Calculated properties

Crystal, Symmetry, Case, Theory, Net magnetic moment [μB/atom]
HfZr2Ir3, #63, -, r2SCAN meta-GGA, 0.00
HfV2O5, Cc, -, r2SCAN+U, 0.00
rock-salt RbBr, -, -, r2SCAN meta-GGA, 0.00
ordered BSe0.5S0.5, #11, -, HSE06 hybrid DFT, 0.00
CuZnF4, #15, -, r2SCAN meta-GGA, 0.00
Pt4AgCu5, -, "(101) film, about 8 Å thick ({501} on the underlying tetragonal axes), with Ni for the outermost Cu", HSE06 hybrid DFT, 0.09
FeNiSi2, Cm, -, r2SCAN meta-GGA, 0.00
Ni5Rh2, #15, -, r2SCAN meta-GGA, 0.87